## Ac2 Ca3 O14 Sb3 in C2/m
r²SCAN results
calculated VBM–CBM gap: 0.00 eV

## S1 Se1 Sn1 Zn1 in P3m1
M06-HF results
calculated VBM–CBM gap: 5.73 eV